Simulation summary

Na3Cu3P2 [Pmmm] was studied in MACE-MPA-0 (machine-learned potential), where its unit cell volume equals 183.9 Å³ and its number of formula units Z equals 1.

orthorhombic BiCa<sub>4</sub>Se<sub>2</sub>Br [Cmmm] was studied in r²SCAN+rVV10, where its unit-cell volume equals 459.4 Å³, its number of formula units Z equals 2 and its volume per atom equals 28.71 Å³.

Y2PdZn [Fm-3m] was studied in PBEsol, where its conventional cell volume (16 atoms) equals 340.6 Å³ and its volume per atom equals 21.29 Å³.

wurtzite copper(I) chloride was studied in GFN1-xTB (tight binding), where its unit cell volume equals 83.66 Å³ and its number of formula units Z equals 2.